Task: estimate the DFT (r2SCAN) result for triclinic CsRe3O6F10 in P-1.
Answer: electron effective mass for density of states calculations 16 m_0, effective conduction band density of states (300 K) 1.7e+21 cm⁻³, spacing of the two lowest CBs 0.03 eV, density of states effective mass of holes 18 m_0, Nv at room temperature 1.9e+21 cm⁻³ and energy separation ΔE to the next valence band 0.05 eV

Task: estimate the a thermal average over PBEsol's bands (fitted to HSE06's, with spin-orbit coupling) result for tetragonal CdBeS2 in I-42d (carriers: holes).
Answer: HSE06 hole conductivity mass m*_cond 0.909 m_0

Q: What does DFT (r2SCAN) give for Fe3Al2Si4 in Cmcm?
A: The vibrational Helmholtz energy A_vib at 50 K is 56 meV atom⁻¹, the vibrational Helmholtz energy A_vib at 100 K is 56 meV atom⁻¹, the vibrational Helmholtz energy A_vib at 200 K is 48 meV atom⁻¹, the vibrational Helmholtz energy A_vib at 298 K is 32 meV atom⁻¹, the vibrational Helmholtz energy A_vib at 600 K is -55 meV atom⁻¹ and the vibrational Helmholtz energy A_vib at 1000 K is -229 meV atom⁻¹.

Task: estimate the r²SCAN+rVV10 result for K3Na2SnP3 in Cmce.
Answer: elastic tensor component C44 12.9 GPa, elastic tensor component C55 9.6 GPa and elastic tensor component C66 22.7 GPa